DFT results

## rhombohedral Sr3PdPt8 (space group No. 166)
r2SCAN results
formation energy: -0.74 eV per atom

## rhombohedral SrCu2Ag (space group No. 160)
r2SCAN results
formation energy: -0.06 eV per atom

## Cr2MoO8 (space group Cm)
r2SCAN+U+rVV10 results
formation energy: -1.73 eV per atom

## Pb2CaNP (space group P4/mmm)
RPA@r2SCAN results
formation energy: 0.07 eV per atom

## rhombohedral PbAs2Se4 (space group No. 166)
r2SCAN+rVV10 results
formation energy: -0.22 eV per atom

## orthorhombic DyNi4Si (space group No. 65)
r2SCAN results
formation energy: -0.61 eV per atom

## orthorhombic PrMnNi4 (space group No. 65)
r2SCAN results
formation energy: -0.25 eV per atom

## Ca4BiSbO (space group No. 139), configurationally random alloy
r2SCAN+rVV10 results
formation energy: -1.82 eV per atom

## trigonal Ba3MnTa2O9 (space group No. 164)
r2SCAN results
formation energy: -3.16 eV per atom

## SrY2Mg3 (space group P4/mmm)
r2SCAN results
formation energy: -0.08 eV per atom

## monoclinic Cu6Zn2Sn (space group No. 12)
r2SCAN results
formation energy: 0.01 eV per atom

## MgS2O7 (space group P-1)
HSE06 results
formation energy: -1.73 eV per atom

## rhombohedral Mn5Co2 (space group No. 166)
r2SCAN results
formation energy: -0.13 eV per atom

## rhombohedral Ga4Te2SeS (space group No. 160)
r2SCAN+D3(BJ) results
formation energy: -0.53 eV per atom

## monoclinic Na2PbNiF6 (space group No. 12)
r2SCAN+U results
formation energy: -2.59 eV per atom

## tetragonal CaNiGeN (space group No. 129)
r2SCAN results
formation energy: -0.74 eV per atom

## Ba3Ta2O3S4 (space group P63)
r2SCAN+rVV10 results
remark: doubtful: it includes the strain energy of another functional's geometry
formation energy: -2.47 eV per atom

## SrHf0.625Sn0.375O3 (space group I4/mcm), random alloy
r2SCAN results
remark: The cell didn't keep the structure that is given, since the atoms of one kind of site moved 0.32 Å together, so its values are those of a distorted form
formation energy: -3.22 eV per atom

## monoclinic YBiO4 (space group No. 14)
r2SCAN results
formation energy: -2.16 eV per atom

## trigonal CdPdTeO6 (space group No. 163)
r2SCAN+rVV10 results
formation energy: -1.05 eV per atom

## cubic Cs2PoBr6 (space group No. 225)
r2SCAN+rVV10 results
formation energy: -1.33 eV per atom

## hexagonal K4FeTe3 (space group No. 187)
r2SCAN results
formation energy: -0.87 eV per atom

## α-Li2O
PBE results
formation energy: -1.84 eV per atom
experiment: formation enthalpy -2.058 eV/atom (fluorite type, 298 K)

## LaYS2 (space group P4/mmm)
MACE-MPA-0 (machine-learned potential) results
formation energy: -2.05 eV per atom

## orthorhombic Rb2B2S5 (space group No. 62)
r2SCAN+rVV10 results
formation energy: -0.91 eV per atom

## Ta3C (space group R-3m)
r2SCAN results
formation energy: -0.43 eV per atom

## monoclinic MnFe6 (space group No. 12)
r2SCAN results
remark: not the ground state; doubtful: it relaxed to a cell whose proportions differ from the given one's by over 8%
formation energy: 0.11 eV per atom

## monoclinic Li3Er2YSe6 (space group No. 12)
r2SCAN results
formation energy: -1.96 eV per atom

## orthorhombic PdAl (space group No. 62)
r2SCAN results
formation energy: -0.82 eV per atom
experiment: PdAl (phase not stated): formation enthalpy -0.846 eV/atom (298 K)

## orthorhombic Cd3HgSSeTe2 (space group No. 38)
r2SCAN results
formation energy: -0.53 eV per atom

## rhombohedral Cd4Te3Se (space group No. 160)
r2SCAN+rVV10 results
formation energy: -0.56 eV per atom

## Fe5Co2Ni5 (space group C2/m)
PBEsol results
formation energy: -0.01 eV per atom